First-principles data

* CaMgPtGe2 [I-4m2, No. 119]: HSE06 unit cell volume 193.2 Å³, number of atoms in the cell 10
* ordered Ba0.5Sr0.5Cl2 [R-3m, No. 166]: rev-vdW-DF2 unit cell volume (hexagonal axes) 558.0 Å³, number of atoms in the cell 18, volume per atom 31.00 Å³
* ordered WS1.2Se0.8 [Cm, No. 8]: r²SCAN+D3(BJ) unit cell volume 572.0 Å³, number of atoms in the cell 30, volume per atom 19.07 Å³
* Fe2PtPd [Pmmm, No. 47]: PET-OMat-S (machine-learned potential) unit cell volume (4 atoms) 55.59 Å³
* Sr6Bi2Se3 [C2/m]: r2SCAN unit cell volume 846.3 Å³, number of formula units Z 2, volume per atom 38.47 Å³
* Cd3BeSeTe3 [P3m1]: HSE06 unit cell volume 243.1 Å³, number of formula units Z 1
* CoMnF4 [I41md, No. 109]: r²SCAN+U+rVV10 unit cell volume (Z = 4) 295.4 Å³
* EuCdSi [P63/mmc]: r2SCAN unit cell volume 147.1 Å³, number of atoms in the cell 6
* TlAlO2 [R-3m]: r2SCAN unit cell volume (hexagonal axes) 150.4 Å³, number of atoms in the cell 12
* Ti3Ni12Sn [P4/mmm]: r2SCAN unit cell volume 186.7 Å³, number of formula units Z 1
* Ba2TiMoO6 [I4/mmm, No. 139]: r²SCAN+U unit cell volume (20 atoms) 264.0 Å³
* TiPd4In3 [I4/mmm, No. 139]: r2SCAN unit cell volume 271.0 Å³, number of atoms in the cell 16, volume per atom 16.94 Å³
* Sc3MnNi6Cu6 [R3, No. 146]: r2SCAN unit cell volume (hexagonal axes) 629.2 Å³, number of formula units Z 3, volume per atom 13.11 Å³
* MgZnSnSe4 [C2/m, No. 12]: SevenNet-0 (machine-learned potential) unit cell volume 707.0 Å³, number of atoms in the cell 28
* Y2AsN [P4/mmm, No. 123]: PET-OMat-S (machine-learned potential) unit cell volume (4 atoms) 80.26 Å³
* YGe2Si6O [R-3m, No. 166]: r2SCAN unit cell volume (hexagonal axes, 60 atoms) 1178 Å³
* ordered InSb0.75As0.25 [P-43m, No. 215]: PBE unit cell volume 281.0 Å³, number of atoms in the cell 8, volume per atom 35.12 Å³
* Bi2Te3 [Fddd]: PBE unit cell volume 3030 Å³, number of atoms in the cell 80
* RuIrNi2Al4 [R-3m, No. 166]: PBEsol unit cell volume (hexagonal axes, 24 atoms) 302.4 Å³
* Ge2Te3 [R-3, No. 148]: HSE06 unit cell volume (hexagonal axes, 30 atoms) 1150 Å³
* SnReS2Se2 [P3m1, No. 156]: rev-vdW-DF2 unit cell volume 132.3 Å³, number of atoms in the cell 6
* Al2NP [Pmc21, No. 26]: PET-MAD-S 1.6 (machine-learned potential) unit cell volume 118.4 Å³, number of atoms in the cell 8, volume per atom 14.80 Å³
* WMnCoGa [I4/mmm, No. 139]: SG4 unit cell volume (Z = 4) 197.5 Å³
* Ti3TaCu2 [P4/mmm]: PBEsol unit cell volume (Z = 1) 89.75 Å³
* VMo3N4 [P63mc]: PBE unit cell volume (Z = 2) 156.3 Å³
* K3H2F [P-3m1, No. 164]: vdW-DF-cx unit cell volume (Z = 1) 127.7 Å³
* ZrIr4In [F-43m, No. 216]: LDA unit cell volume (Z = 4) 387.9 Å³
* stannous selenide [Cc, No. 9]: r²SCAN+rVV10 unit cell volume 217.7 Å³, number of formula units Z 4
* CuRu2PtZn [C2/c, No. 15]: HSE06 unit cell volume (Z = 4) 273.9 Å³
* Ca2LaRuO6 [C2/m, No. 12]: r2SCAN unit cell volume 278.6 Å³, number of atoms in the cell 20
* Ca2CoAg [P4/mmm, No. 123]: revPBE unit cell volume 94.28 Å³, number of formula units Z 1
* Fe5Ir [Cmmm]: r2SCAN unit cell volume 148.2 Å³, number of formula units Z 2, volume per atom 12.35 Å³